DFT (r2SCAN) run on TiNb2Mo6 (space group P-1) finished: Ti 3d contribution to N(EF) in states per eV per Ti atom = 0.98, Nb 4d contribution to N(EF) in states per eV per Nb atom = 0.46, Mo 4d contribution to N(EF) in states per eV per Mo atom = 0.43
DFT (r2SCAN) run on tetragonal La2Pt4Ga3Ge (space group #115) finished: Ge 4p contribution to N(EF) in states per eV per Ge atom = 0.23
DFT (r2SCAN) run on orthorhombic NiRh3Ge (space group #63) finished: Ni 3d contribution to N(EF) in states per eV per Ni atom = 0.61, Rh 4d contribution to N(EF) in states per eV per Rh atom = 0.73, Ge 4s contribution to N(EF) in states per eV per Ge atom = 0.026, Ge 4p contribution to N(EF) in states per eV per Ge atom = 0.10
DFT (r2SCAN) run on tetragonal MgHfCuIn (space group #99) finished: Hf 5d contribution to N(EF) in states per eV per Hf atom = 1.39, Cu 3d contribution to N(EF) in states per eV per Cu atom = 0.16, In 5s contribution to N(EF) in states per eV per In atom = 0.080, In 5p contribution to N(EF) in states per eV per In atom = 0.30
DFT (r2SCAN) run on orthorhombic CuGa6 (space group #63) finished: Cu 3d contribution to N(EF) in states per eV per Cu atom = 0.082, Ga 4s contribution to N(EF) in states per eV per Ga atom = 0.084, Ga 4p contribution to N(EF) in states per eV per Ga atom = 0.29
DFT (r2SCAN) run on tetragonal La4Au2N (space group #139) finished: La 5d contribution to N(EF) in states per eV per La atom = 1.01, La 4f contribution to N(EF) in states per eV per La atom = 0.075, Au 5d contribution to N(EF) in states per eV per Au atom = 0.086, N 2p contribution to N(EF) in states per eV per N atom = 0.044
r²SCAN+rVV10 run on Ag2Br3Cl (space group Pm) finished: Ag 4d contribution to N(EF) in states per eV per Ag atom = 0.40, Br 4p contribution to N(EF) in states per eV per Br atom = 0.57, Cl 3p contribution to N(EF) in states per eV per Cl atom = 0.29
DFT (r2SCAN) run on tetragonal CeCo9Si4 (space group #140) finished: Ce 5d contribution to N(EF) in states per eV per Ce atom = 0.41, Ce 4f contribution to N(EF) in states per eV per Ce atom = 1.05, Co 3d contribution to N(EF) in states per eV per Co atom = 0.33, Si 3p contribution to N(EF) in states per eV per Si atom = 0.23
r²SCAN+U run on triclinic Mn7Sb(PO4)12 (space group #1) finished: Mn 3d contribution to N(EF) in states per eV per Mn atom = 0.090, Sb 5s contribution to N(EF) in states per eV per Sb atom = 0.002, Sb 5p contribution to N(EF) in states per eV per Sb atom = 0.003, P 3p contribution to N(EF) in states per eV per P atom = 0.004, O 2p contribution to N(EF) in states per eV per O atom = 0.41
DFT (r2SCAN) run on CaPdGa2Si (space group Cmcm) finished: Ca 3d contribution to N(EF) in states per eV per Ca atom = 0.22, Pd 4d contribution to N(EF) in states per eV per Pd atom = 0.20, Ga 4s contribution to N(EF) in states per eV per Ga atom = 0.071, Ga 4p contribution to N(EF) in states per eV per Ga atom = 0.25, Si 3p contribution to N(EF) in states per eV per Si atom = 0.28
DFT (r2SCAN) run on Ni3Rh2 (space group R-3m) finished: Ni 3d contribution to N(EF) in states per eV per Ni atom = 0.96, Rh 4d contribution to N(EF) in states per eV per Rh atom = 0.78
DFT (r2SCAN) run on hexagonal La3Co13B2 (space group #191) finished: La 5d contribution to N(EF) in states per eV per La atom = 0.38, La 4f contribution to N(EF) in states per eV per La atom = 0.10, Co 3d contribution to N(EF) in states per eV per Co atom = 1.03, B 2p contribution to N(EF) in states per eV per B atom = 0.23
DFT (r2SCAN) run on CrCoIr6 (space group P4/mmm) finished: Cr 3d contribution to N(EF) in states per eV per Cr atom = 0.75, Co 3d contribution to N(EF) in states per eV per Co atom = 1.00, Ir 5d contribution to N(EF) in states per eV per Ir atom = 0.66
DFT (r2SCAN) run on monoclinic Ti5S2 (space group #15) finished: Ti 3d contribution to N(EF) in states per eV per Ti atom = 0.99, S 3p contribution to N(EF) in states per eV per S atom = 0.042
DFT (r2SCAN) run on orthorhombic Pd14CuSi (space group #38) finished: Pd 4d contribution to N(EF) in states per eV per Pd atom = 1.15, Cu 3d contribution to N(EF) in states per eV per Cu atom = 0.30, Si 3p contribution to N(EF) in states per eV per Si atom = 0.23
DFT (r2SCAN) run on monoclinic LaY2ScSe4 (space group #10) finished: La 5d contribution to N(EF) in states per eV per La atom = 0.77, La 4f contribution to N(EF) in states per eV per La atom = 0.24, Y 4d contribution to N(EF) in states per eV per Y atom = 0.80, Sc 3d contribution to N(EF) in states per eV per Sc atom = 1.46, Se 4p contribution to N(EF) in states per eV per Se atom = 0.075
DFT (r2SCAN) run on monoclinic V4W2Zn3C3 (space group #15) finished: V 3d contribution to N(EF) in states per eV per V atom = 0.81, W 5d contribution to N(EF) in states per eV per W atom = 0.53, Zn 3d contribution to N(EF) in states per eV per Zn atom = 0.020, C 2p contribution to N(EF) in states per eV per C atom = 0.044
DFT (r2SCAN) run on orthorhombic Pd5AuP2 (space group #71) finished: Pd 4d contribution to N(EF) in states per eV per Pd atom = 0.29, Au 5d contribution to N(EF) in states per eV per Au atom = 0.076, P 3p contribution to N(EF) in states per eV per P atom = 0.53
DFT (r2SCAN) run on cubic Y4NiAl12 (space group #229) finished: Y 4d contribution to N(EF) in states per eV per Y atom = 0.46, Ni 3d contribution to N(EF) in states per eV per Ni atom = 0.23, Al 3p contribution to N(EF) in states per eV per Al atom = 0.16